Simulation summary

PBEsol+D3(BJ) predicts that CsBaGaCl₆ in No. 149 has a unit cell volume of 302.0 Å³, a number of atoms in the cell of 9 and a volume per atom of 33.56 Å³.

EAM (force field) predicts that TiTa in No. 164 has a unit cell volume (Z = 2) of 71.07 Å³.

r2SCAN0 predicts that Ca₃Sn₂O₇ in No. 36 has a unit cell volume of 613.9 Å³ and a number of formula units Z of 4.

MACE-MPA-0+D3(BJ) (machine-learned potential) predicts that Bi₂LaInO₆ in No. 146 has a unit cell volume (hexagonal axes, Z = 3) of 474.7 Å³ and a volume per atom of 15.82 Å³.